compound  space group  system  functional  remark  result
beta-SrCN₂  -  -  G0W0 with spin-orbit coupling  -  computed band gap E_g 5.5 eV
interface of HgₓMg₁₋ₓS (x = 0.5) with Ge₁₋ₓSnₓ (x = 0.0625) on a (110) Al₀.₆₂₅Ga₀.₃₇₅As substrate  -  -  HSE06 + SOC  this method failed a lab check: barrier for electrons  conduction band offset of Ge₀.₉₃₇₅Sn₀.₀₆₂₅ with respect to Hg₀.₅Mg₀.₅S 0.396 eV
Al1 Nb1 Ta2  P4/mmm  -  DFT-r2SCAN  -  unscreened Drude plasma energy 4.16 eV; lowest bare plasma energy over all polarisations 3.91 eV; lowest-energy plasmon 18.85 eV; solar absorptance of an opaque sample 40 %; VLT (10 nm film) 14 %; hyperbolic bandwidth 0.00 eV
Cr2 Ir8 Ni1  C2/m  -  DFT-r2SCAN  -  density of states at the Fermi level with spin-orbit coupling 0.93 per eV per atom; cohesive energy with SOC 5.81 eV/atom
double perovskite Sr₂ZnUO₆  -  -  DFT-HSE06  -  computed minimum direct energy gap 3.66 eV; computed E_gap with SO coupling 3.36 eV
Rh1 Ru1 Si2  Cm  -  DFT-r2SCAN  -  Re(ε) at 633 nm 11; Im(ε) at 633 nm 14
Sn2PbSiO8  Cmmm  -  DFT-r2SCAN  -  lowest optical phonon frequency at Γ (imaginary shown as negative) 94.99 cm^-1; average lattice thermal conductivity at 300 K 15.27 W/mK; direction-averaged lattice contribution to the thermal conductivity at 300 K with every element isotopically pure 15.50 W/mK
Pb1 S1 Se1  Pmn2₁  -  sX-LDA  -  computed band gap E_g 0.6 eV
Al₆(C₃H₈N₆)F₂₀·2H₂O  P1  gap: G0W0  the Bethe-Salpeter equation (on r2SCAN's bands)  -  BSE-calculated electron–hole binding energy of the lowest-lying spin-singlet exciton 2.286 eV; energy separation from S_1 to the first bright excitonic state 1128 meV; energy spacing from the lowest singlet exciton (S_1) to the first nondark one 0.000 meV; exciton singlet–triplet splitting 1342.5 meV
Ag2 Ge1 Hg1 S1 Se3  Cm  selenium vacancy (V_Se), under growth conditions most conducive to the defect, on the 2a site at (0.68, 0, 0.22)  r2SCAN+rVV10 with HSE06 band edges  further charges may be stable  midgap formation energy 1.27 eV
Ca12 Sr3 Y1  P4/mmm  -  DFT-r2SCAN  -  stiffness matrix element C11 22.6 GPa; stiffness matrix element C12 14.1 GPa; stiffness matrix element C13 15.4 GPa; stiffness matrix element C33 21.0 GPa; stiffness matrix element C44 13.6 GPa; stiffness matrix element C66 15.2 GPa
La1 Rh3  R3̄m  -  DFT-r2SCAN  -  T_c (μ* = 0.10) 7.0 K; T_c (μ* = 0.16) 4.8 K
Co3 La4 O12 Ru1  P1̄  -  r2SCAN+U  -  convex hull distance ΔE_hull 0.0 meV/atom; D_calc 7.01 g/cm³
F6 Hg1 Mg1 Rb2  Fm3̄m  -  DFT-r2SCAN  -  B/G 2.58; compressional wave velocity 4.37 km/s; transverse sound velocity 2.21 km/s; average sound velocity 2.48 km/s; Debye temperature T_D 294 K; minimum lattice thermal conductivity 0.78 W/mK
YRu2Si2  I4/mmm  -  DFT-r2SCAN  -  average Bader charge of Y 1.81 e; average Bader charge of Ru -1.15 e; average Bader charge of Si 0.25 e
Al3 As2 Cu1 Se2  P4̄m2  selenium vacancy (V_Se)  DFT-HSE06  -  (+2/0) transition level above the valence band 0.53 eV; (+2/0) transition level below the conduction band 1.50 eV; (0/-1) acceptor level above the valence band 0.86 eV; (0/-1) acceptor level below the conduction band 1.17 eV; (-1/-2) double acceptor level above the valence band 1.55 eV; (-1/-2) double acceptor level below the conduction band 0.48 eV
alpha-Zn₂V₂O₇  -  antisite vanadium on the zinc sublattice  r2SCAN with HSE06 band edges  -  (+3/+2) triple donor level above the valence band 1.00 eV; (+3/+2) triple donor level below the conduction band 3.04 eV; (+2/+1) double donor level above the valence band 2.05 eV; (+2/+1) double donor level below the conduction band 1.98 eV; (+1/0) donor level above the valence band 3.12 eV
YFe₂CmO₆  Pmc2₁  -  r2SCAN+U  -  abs(m_spin) on Fe (SOC) 3.92 Bohr magnetons; Cm-site μ_spin magnitude (incl. SO coupling) 6.17 Bohr magnetons
Al3 Co2 W1  P4/mmm  -  DFT-PBEsol  -  heat of formation -0.4 eV/atom
MgHF  I212121  -  HSE06+BSE  -  exciton binding energy (lowest direct state) 2.389 eV; excitation energy of the lowest-lying bright excitonic state 3.886 eV; n at 589 nm including e–h interaction 1.488
Rh2Te  Pnma  -  DFT-r2SCAN  -  unscreened plasma frequency 1.96 eV; rms electron group velocity at E_F 3.07 ×10⁵ m/s; ρλ 42.2 ×10⁻¹⁶ Ω m²; ω_p,min 1.59 eV; largest principal value of ω_p 2.25 eV; ρ_0λ along the best axis 29.7 ×10⁻¹⁶ Ω m²
Sc2 Y1  P6/mmm  -  DFT-r2SCAN  -  D_calc 3.55 g/cm³; energy relative to competing phases 86 meV/atom; cohesive energy of the solid 3.97 eV/atom; Fermi-level density of states 0.85 per eV per atom
rhombohedral As₂Te₃  -  temperature: 300, bands: hse06, carriers: holes, doping: 19  r2SCAN's bands fitted to HSE06's (with spin-orbit coupling)  -  input bandgap (HSE06+SOC) 0.38 eV
Ni1 Pt7  Fm3̄m  -  DFT-r2SCAN  -  lowest optical phonon frequency at Γ (imaginary shown as negative) 76.69 cm^-1